We ran PBEsol on rhombohedral In4BAsSb4 (space group R-3m, No. 166) and found that its volume of the conventional unit cell (hexagonal axes, 30 atoms) is 719.8 Å³ and its volume per atom is 23.99 Å³.
When orthorhombic GaIn2NAs2 (space group Imm2, No. 44) is calculated with PBEsol, the volume of the conventional unit cell (12 atoms) is 256.4 Å³.
When tetragonal HgCdS2 (space group P-4m2, No. 115) is calculated with MS2, the volume of the conventional unit cell is 102.9 Å³ and the number of formula units Z is 1.
When monoclinic Cs3VO8C (space group Cm, No. 8) is calculated with r2SCAN+rVV10, the volume of the conventional unit cell is 476.3 Å³ and the number of atoms in the cell is 26.
When orthorhombic SiO2 (space group Ama2, No. 40) is calculated with PBEsol+D3(BJ), the volume of the conventional unit cell is 351.4 Å³ and the number of formula units Z is 8.
When monoclinic SnAu3Sc4 (space group C2/m, No. 12) is calculated with PET-OMAD-S (machine-learned potential), the volume of the conventional unit cell is 313.6 Å³ and the number of atoms in the cell is 16.
We ran r2SCAN on trigonal ZrMg2 (space group P-3m1, No. 164) and found that its volume of the conventional unit cell is 67.26 Å³ and its number of atoms in the cell is 3.
We ran r2SCAN on cubic AlNiMnW (space group F-43m, No. 216) and found that its volume of the conventional unit cell (Z = 4) is 201.5 Å³.
We ran PBEsol on monoclinic Zn3MgSr4Ge4 (space group C2/c, No. 15) and found that its volume of the conventional unit cell is 1170 Å³ and its number of formula units Z is 4.
We ran r2SCAN on tetragonal MoW5 (space group P4/mmm, No. 123) and found that its volume of the conventional unit cell (6 atoms) is 95.18 Å³ and its volume per atom is 15.86 Å³.
We ran PBEsol on tetragonal AsGaAl2N4 (space group P-42m, No. 111) and found that its volume of the conventional unit cell (8 atoms) is 94.60 Å³.
We ran PET-OMat-S (machine-learned potential) on Au4Sn2Bi3 (space group C2/m) (remark: doubtful: it relaxed to a cell whose proportions differ from the given one's by over 8%) and found that its volume of the conventional unit cell is 462.3 Å³ and its number of atoms in the cell is 18.
We ran LDA on rhombohedral Pb3K2P (space group R-3m, No. 166) and found that its volume of the conventional unit cell (hexagonal axes, Z = 3) is 531.7 Å³ and its volume per atom is 29.54 Å³.
When Rb4Ge(P2Se6)2 (space group Pca21) is calculated with revPBE (remark: it relaxed far from the starting structure), the volume of the conventional unit cell (84 atoms) is 3224 Å³.
When trigonal Ti2W3NbC3 (space group P3m1, No. 156) is calculated with PET-MAD-S 1.6 (machine-learned potential), the volume of the conventional unit cell (Z = 1) is 114.4 Å³ and the volume per atom is 12.71 Å³.
We ran rVV10 on GeSSe (space group Ima2) and found that its volume of the conventional unit cell is 333.8 Å³, its number of formula units Z is 4 and its volume per atom is 27.82 Å³.